Compound  Symmetry  Functional  Result
Rb<sub>2</sub>CuP  Cmcm  r2SCAN+rVV10  hole mass (along a) 2.6 m_e; hole mass (along c) 2.8 m_e; hole mass (along b) 2.9 m_e
Sm4Si2O7Se3  I41/amd  r2SCAN  hole mass (in the ab plane) 1.2 m_e; hole mass (along c) 0.84 m_e
Na<sub>4</sub>Mg(SCN)<sub>6</sub>  P-31c  r2SCAN  hole mass (in the ab plane) 11 m_e; hole mass (along c) 11 m_e
C<sub>18</sub>H<sub>26</sub>N<sub>6</sub>O<sub>10</sub>  P-1  r2SCAN+rVV10  hole mass (at 10° from a) 6.7 m_e; hole mass (at 5° from [011]) 9.5 m_e; hole mass (at 27° from [01−1]) 16 m_e
RaSn(BO<sub>3</sub>)<sub>2</sub>  R-3  r2SCAN  hole mass (in the ab plane) 4.3 m_e; hole mass (along c) 8.4 m_e
Na<sub>2</sub>LiNpBr<sub>6</sub>  R3  r2SCAN+rVV10  hole mass (in the ab plane) 50 m_e; hole mass (along c) 9.7 m_e
ZnNiCrO(PO<sub>4</sub>)<sub>2</sub>  Pnma  r2SCAN+U  hole mass (along b) 1.8 m_e; hole mass (along c) 15 m_e; hole mass (along a) 37 m_e
LaBiOTe2  P4/nmm  r2SCAN+rVV10  hole mass (in the ab plane) 0.71 m_e; hole mass (along c) 8.0 m_e